formula & space group & functional & remark & result \\
\hline
ZnRuHf$_2$ & Fm$\bar{3}$m & HSE06 & - & unit cell volume (Z = 4) 281.1 Å³ \\
Be2ScF7 & C2 & r²SCAN & - & unit cell volume (20 atoms) 248.2 Å³ \\
Ba2MnSiO6 & P21/m & r2SCAN+U & - & unit cell volume (20 atoms) 287.2 Å³ \\
Al4SiO8 & C2/m & GGA-PBEsol & - & unit cell volume 249.2 Å³; number of atoms in the cell 26; volume per atom 9.586 Å³ \\
Ru$_2$Mo & P6$_3$/mmc & r²SCAN & - & unit cell volume 85.08 Å³; number of formula units Z 2; volume per atom 14.18 Å³ \\
BiCdTlCl$_6$ & P312 & PET-OMAD-S (machine-learned potential) & - & unit cell volume (9 atoms) 281.4 Å³ \\
NbTaC$_2$ & R$\bar{3}$m & GGA-PBE & - & unit cell volume (hexagonal axes) 134.6 Å³; number of atoms in the cell 12; volume per atom 11.22 Å³ \\
GaInPAs & R3m & r²SCAN & - & unit cell volume (hexagonal axes) 291.7 Å³; number of formula units Z 3; volume per atom 24.31 Å³ \\
ZnMgO$_2$ & R3m & WC & - & unit cell volume (hexagonal axes) 143.6 Å³; number of atoms in the cell 12 \\
RuCo$_3$ & P$\bar{6}$m2 & r²SCAN & - & unit cell volume (Z = 1) 46.28 Å³ \\
Ta3VO10 & Amm2 & PET-OMAD-S (machine-learned potential) & - & unit cell volume (28 atoms) 456.8 Å³ \\
NbTaSrBa$_3$S$_9$ & P3m1 & GGA-PBEsol & - & unit cell volume (15 atoms) 396.9 Å³ \\
Cu$_2$Co$_3$Ru$_3$ & Pmm2 & r²SCAN & doubtful & unit cell volume (Z = 1) 98.40 Å³ \\
HgWRb$_2$F$_6$ & Fm$\bar{3}$m & SevenNet-l3i5 (machine-learned potential) & - & unit cell volume 953.3 Å³; number of atoms in the cell 40; volume per atom 23.83 Å³ \\
bromoform (CHBr3) & P63 & MACE-MPA-0+D3(BJ) (machine-learned potential) & - & unit cell volume 265.0 Å³; number of formula units Z 2 \\
Rh$_4$Eu$_2$BaGe$_{16}$ & I4/mmm & PBE+U & - & unit cell volume 958.2 Å³; number of formula units Z 2 \\